DFT results

formula	symmetry	theory	largest atom-resolved magnetic moment [μB]	saturation magnetization [T]	lowest energy among non-FM spin configurations, referenced to FM [meV per magnetic atom]
SrLaZnRuO6	Pc	r2SCAN	1.56	0.00	-15